[DFT-PBEsol] intermetallic FeGa3 (P4_2/mnm): conventional cell volume = 249.1 Å³, number of formula units Z = 4
[DFT (r2SCAN)] intermetallic Ta2MoIr (Fm-3m): cell volume V (Z = 4) = 259.8 Å³, volume per atom = 16.24 Å³
[hybrid DFT (HSE06)] Li2HgGeO4 (Pmn2_1): unit cell volume = 190.9 Å³, number of atoms in the cell = 16
[DFT (r2SCAN)] intermetallic Sc8Ru2ZnCu (I4/mmm): cell volume (Z = 2) = 486.3 Å³
[DFT (r2SCAN)] PdPtSbI (P3m1): unit cell volume (4 atoms) = 92.26 Å³
[DFT (r2SCAN)] K4B5N5F4 (Pc): cell volume V (36 atoms) = 499.7 Å³
[DFT (r2SCAN)] intermetallic CaLa2Sc2In5 (P4/mbm): unit cell volume (20 atoms) = 541.6 Å³, volume per atom = 27.08 Å³
[PBE+U] NiGaF5 (Cmcm): unit-cell volume = 355.9 Å³, number of formula units Z = 4, volume per atom = 12.71 Å³
[DFT (r2SCAN)] gallium sulfide (GaS2) (P-1): volume of the unit cell = 142.3 Å³, number of formula units Z = 2
[DFT (r2SCAN)] calcium thallium arsenide (CaTl2As2) (P6_3/mmc): volume of the conventional unit cell = 285.2 Å³, number of formula units Z = 2
[r²SCAN+rVV10] palladium thorium telluride (PdThTe2) (P3m1): conventional cell volume = 129.2 Å³, number of formula units Z = 1, volume per atom = 32.29 Å³
[DFT-PBE] GaB3As4 (P-43m): unit cell volume (8 atoms) = 132.8 Å³, volume per atom = 16.60 Å³